D0a Cu3Ti, uniaxially strained by -1% along [100] by SG4 -> mean atomic volume 12.4 Å³/atom
Ge3Sn2 [R-3m] by r²SCAN -> mean atomic volume 27.7 Å³/atom
MgO10V4 [P-1] by r2SCAN+U -> mean atomic volume 12.6 Å³/atom
CaLi2N4NaPSr [P2_1] by HSE06 -> mean atomic volume 12.7 Å³/atom